DFT results

[MACE-MPA-0 (machine-learned potential)] MgAsP in #33: unit-cell volume (Z = 4) = 303.0 Å³
[DFT-HSE06] NbMoAs4 in #10: cell volume (Z = 2) = 206.3 Å³, volume per atom = 17.19 Å³
[PET-OMat-S (machine-learned potential)] Ga3AlP4 in P3m1: volume of the conventional unit cell (16 atoms) = 334.3 Å³
[TM] Ba2OsN2 in #139: unit cell volume = 223.5 Å³, number of formula units Z = 2, volume per atom = 22.35 Å³
[DFT-r2SCAN] LaMg3Ni8 in #160: unit cell volume (hexagonal axes) = 497.2 Å³, number of formula units Z = 3
[DFT-PBEsol] WSi in #38: cell volume (Z = 2) = 58.63 Å³, volume per atom = 14.66 Å³
[DFT-HSE06] Pd4NiCoSn2 in #47: unit cell volume = 121.6 Å³, number of atoms in the cell = 8, volume per atom = 15.21 Å³
[DFT-HSE06] In8As7P in F-43m: conventional cell volume (64 atoms) = 1800 Å³, volume per atom = 28.13 Å³
[DFT-HSE06] BaSrPtI in P21/m: unit cell volume = 286.2 Å³, number of atoms in the cell = 8
[DFT-r2SCAN] Y2Cu7Al in #115: volume of the unit cell = 159.3 Å³, number of atoms in the cell = 10, volume per atom = 15.93 Å³
[DFT-PBEsol] CsRbAg6Te4 in C2/m: volume of the unit cell (24 atoms) = 853.9 Å³
[DFT-r2SCAN] AuNiO2 in #194: volume of the unit cell (8 atoms) = 91.13 Å³, volume per atom = 11.39 Å³